Computed values

HgV2(P2O7)2 (P-1) by r²SCAN+U → elastic stiffness constant C11 148 GPa, elastic stiffness constant C12 59.2 GPa, elastic stiffness constant C13 45.7 GPa, elastic stiffness constant C22 177 GPa, elastic stiffness constant C23 62.0 GPa, elastic stiffness constant C33 101 GPa
monoclinic NaAuS4O14 (P2_1/c, #14) by DFT (r2SCAN) → elastic stiffness constant C11 27.0 GPa, elastic stiffness constant C12 9.7 GPa, elastic stiffness constant C13 15.8 GPa, elastic stiffness constant C22 48.3 GPa, elastic stiffness constant C23 9.2 GPa, elastic stiffness constant C33 24.3 GPa
triclinic C15H17N3O (P-1, #2) by r²SCAN+rVV10 → elastic stiffness constant C24 -0.2 GPa, elastic stiffness constant C25 1.2 GPa, elastic stiffness constant C26 -3.1 GPa, elastic stiffness constant C34 0.0 GPa, elastic stiffness constant C35 -1.6 GPa, elastic stiffness constant C36 0.9 GPa
orthorhombic CaY3Al2 (Pmma, #51) by DFT (r2SCAN) → elastic stiffness constant C11 94.3 GPa, elastic stiffness constant C12 18.9 GPa, elastic stiffness constant C13 21.6 GPa, elastic stiffness constant C22 103 GPa, elastic stiffness constant C23 41.1 GPa, elastic stiffness constant C33 99.0 GPa